First-principles data

Formula	Space group	Case	Functional	Remark	Result
Co₂B(211) [I4/mcm]/ZrB₂(0001) [P6/mmm] interface	-	-	r2SCAN+rVV10	-	work of interfacial separation 5.18 J m⁻²; shortest interfacial contact distance 2.37 Å; work function of Co₂B minus that of ZrB₂ 0.29 eV
2H-tungsten(IV) selenide	-	Co substitutional on W, in the growth that favours it most	r2SCAN+rVV10 with HSE06 band edges	-	formation energy at the VBM for charge state +2 2.58 eV; formation energy at the VBM for charge state +1 2.26 eV; formation energy at the VBM for charge state 0 2.37 eV; formation energy at the VBM for charge state -1 3.13 eV; formation energy at the VBM for charge state -2 4.19 eV; formation energy at the VBM for charge state -3 6.09 eV
Be₂Ge₂AsP₃	C2	conduction electrons	r2SCAN + SOC	The undoped crystal's own electrons and holes change the coefficient by 10 μV/K or more up to 10¹⁸ per cm³ at 900 K, and the second set's often at heavier doping and lower temperature too. Those values hang on the gap, and on giving electrons and holes the same relaxation time. r2SCAN usually makes a gap too narrow. HSE06 gives these bands a gap of 1.44 eV	Seebeck coefficient (1e+18 cm⁻³ doping, 900 K) -577 μV K⁻¹; Seebeck coefficient (1e+19 cm⁻³ doping, 900 K) -413 μV K⁻¹; Seebeck coefficient (1e+20 cm⁻³ doping, 900 K) -230 μV K⁻¹; Seebeck coefficient (1e+21 cm⁻³ doping, 900 K) -108 μV K⁻¹
C₁₄H₂₈MnN₆O₄S₂	P-1	-	r2SCAN+rVV10	-	Pugh's ratio B/G 2.17; longitudinal elastic wave velocity (vl) 3.97 km s⁻¹; vt 2.12 km s⁻¹; average elastic wave velocity vm 2.37 km s⁻¹; T_Debye 334 K; minimum lattice thermal conductivity κ_min 1.0 W/(m K)
superhydrous phase B (Mg₁₀Si₃O₁₄(OH)₄)	Pnnm	-	r2SCAN + SOC	-	r2SCAN band gap with spin-orbit coupling 6.09 eV
Ba4PBiO	I4mm	-	HSE06 hybrid DFT	-	calculated lowest direct bandgap 1.118 eV
CsEuBrCl₂	P4/mbm	-	r2SCAN+rVV10	-	in-plane (ab) electron effective mass 0.83 m_e; c-axis electron effective mass 0.44 m_e
HgGaAlTe₂Se₂	C2	-	r2SCAN+rVV10	-	average Bader charge of Hg 0.28 e; average Bader charge of Ga 0.89 e; average Bader charge of Al 2.10 e; average Bader charge of Te -0.67 e; average Bader charge of Se -0.97 e
Sr₂PdAuAs₂	P-6m2	-	r2SCAN meta-GGA	-	Im ε_inter at ħω = 0.5 eV 0.15; Im ε_inter at ħω = 0.75 eV 11; Im ε_inter at ħω = 1 eV 16; Im ε_inter at ħω = 1.25 eV 8.4; Im ε_inter at ħω = 1.5 eV 5.0; Im ε_inter at ħω = 2 eV 7.1
La₂YSn	P4/mmm	-	PET-OMAD-S (machine-learned potential)	-	bulk modulus K 49 GPa
La₂VIr₃Ge₄	P-4m2	-	r2SCAN meta-GGA	metallic, and in good metals electrons carry most of the heat	Pugh's ratio B/G 3.37; longitudinal elastic wave velocity (vl) 4.36 km s⁻¹; vt 2.01 km s⁻¹; average elastic wave velocity vm 2.26 km s⁻¹; T_Debye 252 K; minimum lattice thermal conductivity κ_min 0.65 W/(m K)
La₃CuSnS₇	P6₃	-	r2SCAN meta-GGA	-	volume 23.6 Å³/atom
CaBi₂Cu₂O₄Te₂	I4/mmm	-	r2SCAN+rVV10	-	volume 18.8 Å³/atom
La₃MgO	Pm-3m	-	r2SCAN+rVV10	-	ΔHf -1.34 eV/atom
Cu₂ZnGeS₄(110) [I-42m] with a TiO₂(101) [I4₁/amd] overlayer, coincidence cell 2	-	-	r2SCAN+rVV10 with HSE06 band edges	-	valence band offset Ev(TiO₂) − Ev(Cu₂ZnGeS₄) -2.44 eV; conduction band offset Ec(TiO₂) − Ec(Cu₂ZnGeS₄) -0.511 eV
Bi6HfO8(PO4)2	C2	-	r2SCAN meta-GGA	-	average Bader charge of Bi 1.99 e; average Bader charge of Hf 2.75 e; average Bader charge of P 3.86 e; average Bader charge of O -1.40 e
elpasolite K₂NaYF₆	-	-	r2SCAN meta-GGA	has imaginary modes	minimum phonon frequency (negative if imaginary) -94 cm-1; high-frequency edge of the phonon DOS 520 cm-1
Ca₃Ti₂O₇	Imm2	-	r2SCAN meta-GGA	-	c-axis electron effective mass 0.53 m_e; electron m* (∥ a) 0.82 m_e
ScNiIrSi₃	I4/mmm	-	r2SCAN meta-GGA	-	Re(ε) at 633 nm 5.0; ε2 at 633 nm 16
BaMg₂(AsO₄)₂	R-3	-	r2SCAN meta-GGA	-	ΔE_hull 0.0 meV/atom; energy of cohesion 4.96 eV/atom; crystal density 4.55 g cm⁻³
PdAl₂	Fm-3m	at 4 GPa	MEAM (force field)	-	volume 15.1 Å³/atom
Bi₂ZnCrO₆	P1	-	r2SCAN+U	-	mh* at 6° from [01−1] 1.4 m_e; mh* at 12° from [1−1−1] 3.6 m_e; mh* at 11° from [111] 15 m_e
C₇H₇NO₆Sr	P-1	vacancy on the N sublattice, in equilibrium with the phases into which the crystal would decompose	r2SCAN+rVV10 with HSE06 band edges	-	formation energy at the VBM for charge state 0 1.36 eV; formation energy at the VBM for charge state -1 4.26 eV
Ti₃Mo₃PdAl	R3	-	PET-MAD-S 1.6 (machine-learned potential)	-	Hill shear modulus 83.77 GPa; isotropic Young's modulus in the Voigt–Reuss–Hill (VRH) scheme 216.0 GPa; single-crystal elastic constant C11 281.1 GPa; single-crystal elastic constant C12 112.3 GPa; single-crystal elastic constant C13 121.7 GPa; single-crystal elastic constant C33 265.6 GPa